Calculated properties

DFT-HSE06 run on trigonal Mo₂HfO₈ in P-3m1 finished: cell volume (11 atoms) = 193.3 Å³
DFT-r2SCAN run on BiTi₂O in Cmcm finished: unit cell volume (16 atoms) = 311.0 Å³